1. Au4Cu4Ge (I4/mmm): r2SCAN meta-GGA volume of the conventional unit cell 269.5 Å³, number of formula units Z 2
2. tetragonal Al2CoFe (I4/mmm): r2SCAN+rVV10 unit cell volume 90.37 Å³, number of formula units Z 2
3. trigonal AuIn9Ni5 (P31m): DFT (PBEsol) unit cell volume (15 atoms) 270.5 Å³, volume per atom 18.03 Å³
4. 1T-tin diselenide: PBE+D3(BJ) cell volume V (Z = 1) 76.41 Å³
5. defect pyrochlore sodium tantalate: r2SCAN+rVV10 unit cell volume (Z = 16) 1118 Å³
6. NiSi2 (Cmce): HSE06 hybrid DFT cell volume V 301.0 Å³, number of atoms in the cell 24
7. tetragonal ClFH4Rb2Zn2 (I4/mmm): DFT-LDA cell volume (20 atoms) 289.2 Å³, volume per atom 14.46 Å³
8. rhombohedral GeNa2S4Sr (R3c): r2SCAN+D3 unit cell volume (hexagonal axes, 144 atoms) 3277 Å³
9. tetragonal H5Na2Rh (P4/mmm): r2SCAN meta-GGA unit cell volume 91.20 Å³, number of formula units Z 1, volume per atom 11.40 Å³
10. monoclinic CaO6OsPb2 (P2_1/c): r2SCAN meta-GGA cell volume V 277.8 Å³, number of formula units Z 2
11. orthorhombic B2IrW2 (Immm): r2SCAN+rVV10 unit cell volume 112.3 Å³, number of atoms in the cell 10, volume per atom 11.23 Å³
12. cubic iron monoaluminide (FeAl) (Pm-3m): AM05 unit cell volume (Z = 1) 23.04 Å³